ScGaN2 [Pna21] | r²SCAN | conventional cell volume: 204.2 Å³ | number of formula units Z: 4 | volume per atom: 12.76 Å³
delafossite AlAgO2 [R-3m] | B1WC | volume of the conventional unit cell (hexagonal axes, 12 atoms): 129.6 Å³
Cu4Au [I4/mmm] | HSE | volume of the conventional unit cell: 131.7 Å³ | number of formula units Z: 2
TlY2N [P63/mmc] | r²SCAN | conventional cell volume (8 atoms): 169.9 Å³
Sb9Se4S2 [P-1] | PET-OMAD-S (machine-learned potential) | unit-cell volume (15 atoms): 393.7 Å³
W2NbGe3Si3 [I4mm] | r²SCAN | volume of the unit cell: 262.8 Å³ | number of atoms in the cell: 18
InCrO2 [C2/m] | PET-OMat-S (machine-learned potential) | conventional cell volume: 106.9 Å³ | number of formula units Z: 2 | volume per atom: 13.37 Å³
ZnRh2Ca2 [Immm] | BLYP | volume of the conventional unit cell: 210.8 Å³ | number of formula units Z: 2 | volume per atom: 21.08 Å³
CuPd6Nb [Amm2] | r²SCAN | conventional cell volume: 708.4 Å³ | number of formula units Z: 6
GaAl4N5 [R-3m] | PET-MAD-S 1.6 (machine-learned potential) | unit-cell volume (hexagonal axes): 254.0 Å³ | number of formula units Z: 3 | volume per atom: 8.466 Å³
SnC [R3m] | GGA-PBEsol | volume of the unit cell (hexagonal axes, 48 atoms): 764.8 Å³
Ge3Si [Cm] | r²SCAN | cell volume: 528.4 Å³ | number of formula units Z: 6
Sc6C2N [C2/m] | PET-OMat-S (machine-learned potential) | volume of the conventional unit cell: 309.2 Å³ | number of formula units Z: 2
AlCuNiMo [Pmmm] | GGA-PBE | unit cell volume: 53.07 Å³ | number of atoms in the cell: 4
rhombohedral PbCs4Br6 | revPBE | volume of the unit cell (hexagonal axes): 3303 Å³ | number of formula units Z: 6
ScCuSi [Pnma] | GGA-PBEsol | unit-cell volume (12 atoms): 182.9 Å³ | volume per atom: 15.24 Å³